Computed values

formula & space group & functional & energy above the convex hull [meV atom⁻¹] & cohesive energy (E$_{coh}$) [eV atom⁻¹] & DOS(E$_{F}$) [per eV per atom] & bare linear specific-heat coefficient γ$_{b}$ [mJ/(mol K²)] & mass density [g/cm³] & lab value \\
\hline
SrZnSi & C2/m & r²SCAN & 134 & 3.03 & 0.14 & 0.99 & 4.56 & SrZnSi (Ni2In type, P63/mmc): density 4.13 g/cm³ (direct density measurement) \\